DFT results

CsCd4P3 (P4/mmm) | r²SCAN+rVV10 | total magnetic moment per formula unit 0.00 μB
orthorhombic Si$_{3}$C$_{4}$ (Pbam) | r²SCAN+rVV10 | total magnetic moment per formula unit 0.00 μB
orthorhombic HfTiAs (Pnma) | r2SCAN (remark: the magnetic order is undecided) | total magnetic moment per formula unit 0.00 μB
RbOH·H2O (Cmc21) | rev-vdW-DF2 | total magnetic moment per formula unit 0.00 μB
tetragonal Cs$_{2}$HgS$_{2}$ (I4/mmm) | r²SCAN+rVV10 | total magnetic moment per formula unit 0.00 μB
tetragonal MgV$_{3}$O$_{4}$ (I4/mmm) | r²SCAN+U | total magnetic moment per formula unit 0.00 μB
tetragonal Mg$_{3}$ZnTe$_{4}$ (I$\bar{4}$2m) | r2SCAN | total magnetic moment per formula unit 0.00 μB
trigonal K$_{3}$CaY$_{3}$Sc$_{6}$Ni$_{6}$Bi$_{8}$Se$_{3}$ (P3m1) | r2SCAN | total magnetic moment per formula unit 0.00 μB